formula	space group	functional	result
TeO3	R-3c	r²SCAN+D3(BJ)	unit cell volume (hexagonal axes, Z = 6) 271.9 Å³
LiVN2	Pna2_1	r2SCAN meta-GGA	unit cell volume 179.0 Å³; number of formula units Z 4; volume per atom 11.19 Å³